Simulation summary

At the PBEsol+D3(BJ) level, CdTe in R3m shows a unit cell volume (hexagonal axes) of 603.1 Å³, a number of atoms in the cell of 18 and a volume per atom of 33.50 Å³.
At the r²SCAN+rVV10 level, Ag2TeSe2S in Cc shows a unit cell volume of 567.8 Å³, a number of formula units Z of 4 and a volume per atom of 23.66 Å³.
According to r2SCAN meta-GGA, AgAlPd2 in P4/mmm has a unit cell volume (4 atoms) of 60.24 Å³.
At the r²SCANh level, LuO32Ti15 in P-4m2 shows a unit cell volume of 555.4 Å³ and a number of atoms in the cell of 48.
At the vdW-DF3-opt1 level, BiBr6InRb2 in R3 (remark: doubtful: it relaxed to a cell whose proportions differ from the given one's by over 8%) shows a unit cell volume (hexagonal axes, Z = 3) of 1135 Å³.
At the DFT (PBEsol) level, Ir4Sc3Ti in P4/mmm shows a unit cell volume (8 atoms) of 126.8 Å³ and a volume per atom of 15.85 Å³.
According to HSE06 hybrid DFT, CdCl6CsSc in P312 has a unit cell volume (Z = 1) of 305.9 Å³.
According to r2SCAN meta-GGA, Cu3Sn in I4/mmm has a unit cell volume (8 atoms) of 111.9 Å³.
According to PET-OMat-S+D3(BJ) (machine-learned potential), NaScSe2 in I-42d (remark: doubtful: it relaxed to a cell whose proportions differ from the given one's by over 8%) has a unit cell volume of 431.4 Å³, a number of formula units Z of 4 and a volume per atom of 26.96 Å³.
At the DFT-LDA level, TiNbO4 in Cm shows a unit cell volume of 292.8 Å³ and a number of atoms in the cell of 24.
At the PET-MAD-S 1.6 (machine-learned potential) level, tetragonal zirconium oxide shows a unit cell volume of 67.85 Å³, a number of formula units Z of 2 and a volume per atom of 11.31 Å³.
At the r2SCAN meta-GGA level, Al7C3N3 in P63mc shows a unit cell volume (26 atoms) of 288.3 Å³ and a volume per atom of 11.09 Å³.